When a MgAu (110)/SnS2 (0001) stack is calculated with r2SCAN+rVV10 (remark: this method failed a lab check: work of separation), the work per unit area to separate the interface into two free surfaces is 0.89 J/m^2. We ran r2SCAN+rVV10 on a MoN (10-10)/tetragonal ZrO2 (001) stack (remark: this method failed a lab check: work of separation) and found that its work per unit area to separate the interface into two free surfaces is 2.52 J/m^2.